{"compound": "non-crystalline Sn0.47Ga0.25Zn0.23In0.05O1.62", "method": "r²SCAN", "remark": "a learned potential made the glass", "static dielectric constant": 13.437}
{"compound": "orthorhombic HLiO3Se", "space_group": "P2_12_12_1", "system": "(001)-oriented surface, top layer O, then H", "method": "r²SCAN", "calculated band gap energy at the crystal face [eV]": 4.87}
{"compound": "Be2Si2As3P", "space_group": "C2", "method": "r2SCAN+D3(BJ)", "direction-averaged optical dielectric constant": 9.413, "directionally averaged long-wavelength refractive index": 3.068}
{"compound": "orthorhombic PdS2Ti", "space_group": "Pnma", "method": "r2SCAN+rVV10", "volume [Å³ per atom]": 15.8}
{"compound": "orthorhombic CuIr2La2", "space_group": "Immm", "method": "r²SCAN", "calculated band gap Eg [eV]": 0.00}
{"compound": "beta-Si3N4", "space_group": "P63/m", "system": "vacancy of Si next to interstitial O", "method": "HSE06", "remark": "v_Si–O_i can rearrange into a lower defect; v_Si can rearrange into a lower defect", "Eb (positive means attraction) for v_{Si} (q = 0) + O_{i} (q = +1) + 2 h⁺ ⇌ (v_{Si}–O_{i}) (q = +3) [eV]": 4.51, "Eb (positive means attraction) for v_{Si} (q = -2) + O_{i} (q = -1) ⇌ (v_{Si}–O_{i}) (q = -3) [eV]": 1.05}
{"compound": "tetragonal Pt2Y3Zn", "space_group": "P4/mmm", "method": "r²SCAN", "L* (CIELAB colour)": 76, "CIELAB a*": 1, "colour coordinate b*": 17, "CIELAB chroma C*": 17}
{"compound": "orthorhombic Ga5Zr3", "space_group": "Cmcm", "method": "r²SCAN", "Zr 4d projected DOS at the Fermi level (states/eV per Zr atom)": 0.63, "Ga 4s projected DOS at the Fermi level (states/eV per Ga atom)": 0.013, "Ga 4p projected DOS at the Fermi level (states/eV per Ga atom)": 0.14}
{"compound": "Sr2ZnMoO6", "space_group": "I4/m", "system": "Al on Zn's site, in the growth that favours it most", "method": "r2SCAN with HSE06 band edges", "remark": "further charges may be stable", "formation energy at the VBM for charge state +1 [eV]": -3.15}
{"compound": "hexagonal NiSe", "space_group": "P6_3/mmc", "system": "neutral v_{Ni} center, Ni-rich limit", "method": "r²SCAN", "formation energy [eV]": 0.46}
{"compound": "Na3CaMgCr3Si8O24", "space_group": "P2", "method": "r2SCAN+U", "energy above hull (E_hull) [meV per atom]": 1, "theoretical density [g cm⁻³]": 3.51}
{"compound": "ZrBr2", "space_group": "P-1", "method": "r2SCAN+rVV10", "elastic modulus c44 [GPa]": 18.5, "elastic modulus c55 [GPa]": 19.8, "elastic modulus c66 [GPa]": 19.9, "elastic modulus c14 [GPa]": -0.5, "elastic modulus c15 [GPa]": -3.8, "elastic modulus c16 [GPa]": -1.2}
{"compound": "monoclinic K3NpO8P2", "space_group": "P2_1/m", "method": "r2SCAN+U", "magnetization [T]": 0.23}
{"compound": "monoclinic C2H3CuN4", "space_group": "P2_1/c", "system": "conduction electrons", "method": "r2SCAN+SOC", "S (600 K, doping 1e+18 cm⁻³) [μV K⁻¹]": -686, "S (600 K, doping 1e+19 cm⁻³) [μV K⁻¹]": -487, "S (600 K, doping 1e+20 cm⁻³) [μV K⁻¹]": -290, "S (600 K, doping 1e+21 cm⁻³) [μV K⁻¹]": -103}
{"compound": "monoclinic GeSi", "space_group": "C2/m", "method": "r²SCAN", "electron DOS mass mde [mₑ]": 0.54, "CB effective density of states at 300 K [per cm³]": 9.8e+18, "splitting between the lowest and second-lowest conduction bands [eV]": 0.11, "effective hole mass [mₑ]": 0.25, "mh* (DOS) [mₑ]": 0.43, "effective density of states in the valence band at 300 K [per cm³]": 7e+18}
{"compound": "Sc2HfIr", "space_group": "Cmcm", "method": "r²SCAN", "scandium electric field gradient (Vzz) [×10²¹ V/m²]": -2.64, "EFG asymmetry parameter η at the Sc site": 0.65, "unsigned quadrupole coupling constant (QCC) of Sc [MHz]": 14.0, "highest zero-field quadrupole resonance frequency of the Sc nuclei [MHz]": 2.87, "hafnium electric field gradient (Vzz) [×10²¹ V/m²]": -20.7}
{"compound": "orthorhombic BaCuO2", "space_group": "Cmmm", "system": "-0.8% uniaxial deformation along [010]", "method": "PET-MAD-S 1.6 (machine-learned potential)", "E(ε) − E(0) [meV per atom]": 0.652, "σ (uniaxial, tension positive) [GPa]": -1.730}
{"compound": "FeB-type LaSi", "method": "a learned potential, on slabs that it relaxed and DFT didn't", "area-weighted surface energy of the Wulff shape (MLIP-relaxed slabs, no DFT relaxation) [J/m2]": 1.18, "relative area of the predominant {hkl} family on the equilibrium crystal shape (ECS), from MLIP-optimized slabs without DFT reoptimization [%]": 24, "Wulff shape flatness (MLIP-relaxed slabs, no DFT relaxation)": 1.13, "elongation of the Wulff construction from slabs optimized with a machine learning interatomic potential but not with DFT": 1.05, "ECS sphericity from MLFF-relaxed slabs without DFT relaxation": 0.95}
{"compound": "Y2NiAu3Ga4", "space_group": "P-4m2", "method": "r²SCAN", "real part ε1 of the complex permittivity for 633 nm light": -5.0, "ε″(633 nm)": 15}
{"compound": "orthorhombic AuCuO4Zn", "space_group": "Imma", "method": "r²SCAN", "energy above hull (E_hull) [meV per atom]": 98, "crystal binding energy relative to isolated atoms [eV atom⁻¹]": 3.55, "theoretical density [g cm⁻³]": 7.17, "energy of formation including the spin-orbit interaction [eV atom⁻¹]": -0.686}
{"compound": "triclinic Ag6SbZn", "space_group": "P-1", "method": "r²SCAN", "unscreened plasma frequency [eV]": 5.05, "rms band velocity at the Fermi level [×10⁵ m/s]": 8.44, "interconnect figure of merit ρλ [×10⁻¹⁶ Ω m²]": 17.5, "ωp,min [eV]": 4.20, "largest principal value of ωp [eV]": 5.75, "resistivity–mean free path product along the best axis [×10⁻¹⁶ Ω m²]": 13.7}
{"compound": "Ag2ScInO4", "space_group": "P-3m1", "method": "r2SCAN+SOC", "remark": "The undoped crystal's own electrons and holes change the coefficient by 10 μV/K or more up to 10¹⁸ per cm³ at 900 K, and the second set's often at heavier doping and lower temperature too. Those values hang on the gap, and on giving electrons and holes the same relaxation time. r2SCAN usually makes a gap too narrow. HSE06 gives these bands a gap of 2.16 eV", "Sa (undoped, 900 K) [μV K⁻¹]": -302, "thermopower S (undoped, c direction, 900 K) [μV K⁻¹]": -490}
{"compound": "amorphous Al63Si37 oxynitride with 11% N", "method": "r2SCAN+rVV10", "remark": "a learned potential made the glass", "Born effective charge averaged over Al atoms [e]": 2.78, "Born effective charge averaged over N atoms [e]": -2.10, "Born effective charge averaged over O atoms [e]": -1.80, "Born effective charge averaged over Si atoms [e]": 3.16}
{"compound": "SrAgTe2", "space_group": "I4/mmm", "method": "r2SCAN+rVV10", "450 nm reflectance [%]": 28, "550 nm reflectance [%]": 18, "633 nm reflectance [%]": 18, "650 nm reflectance [%]": 24}